DFT results

Lu2O2Te (No. 164) was studied in PBEsol, where its lowest ω_opt(Γ) (< 0 if imaginary) equals 98.60 cm⁻¹.
Within rigid-ion Morse (force field), MgO (No. 186) is found to have a lowest ω_opt(Γ) (< 0 if imaginary) of 39.02 cm⁻¹.
In the lab, unstrained Al2O3 (phase not stated) shows an electronic permittivity of 3.13 and a refractive index of 1.761 (at 589 nm). θ-Al2O3 (No. 12) (-0.5% axial strain in the [010] direction) was studied in PBEsol, where its lowest ω_opt(Γ) (< 0 if imaginary) equals 184.6 cm⁻¹, its mean high-frequency relative permittivity equals 3.201 and its orientationally averaged refractive index in the long-wavelength limit equals 1.789.
Within GAM, TiIr (Cmmm) (-1.5% biaxial strain in the (001) plane) is found to have a lowest ω_opt(Γ) (< 0 if imaginary) of 96.95 cm⁻¹.
Within PBEsol, Al2GaN4Sc (No. 156) is found to have a lowest ω_opt(Γ) (< 0 if imaginary) of 112.1 cm⁻¹, a mean high-frequency relative permittivity of 5.588, an orientation-averaged phonon thermal conductivity at 300 K of 68.16 W m-1 K-1, a 300 K lattice thermal conductivity (LTC) transverse to the c axis of 86.95 W m-1 K-1, a c-axis phonon thermal conductivity κph at T = 300 K of 30.57 W m-1 K-1 and an average lattice thermal conductivity of the isotopically pure crystal at 300 K of 69.65 W m-1 K-1.
Within HISS, Ba2H2Se (No. 139) (+1% biaxial (100) strain at constant perpendicular cell length) is found to have a lowest ω_opt(Γ) (< 0 if imaginary) of 70.96 cm⁻¹.
HfZrMoRh (P4mm) (at 9 GPa) was studied in r2SCAN, where its lowest ω_opt(Γ) (< 0 if imaginary) equals 99.58 cm⁻¹.
PtRu (No. 129) was studied in vdW-DF-cx, where its lowest ω_opt(Γ) (< 0 if imaginary) equals 85.22 cm⁻¹.
Within PBEsol, CInNb2 (No. 160) is found to have a lowest ω_opt(Γ) (< 0 if imaginary) of 87.41 cm⁻¹.
Within r2SCAN, PtNi (R-3m) (-0.5% biaxial strain in the (11-20) plane) is found to have a lowest ω_opt(Γ) (< 0 if imaginary) of 131.3 cm⁻¹.
Cu2GaNi2Zr (No. 44) ((001) plane strained biaxially by +0.5%) was studied in r2SCAN, where its lowest ω_opt(Γ) (< 0 if imaginary) equals 71.84 cm⁻¹.
Within PBEsol, Ba2HfS2Te2 (No. 139) is found to have a lowest ω_opt(Γ) (< 0 if imaginary) of 50.83 cm⁻¹.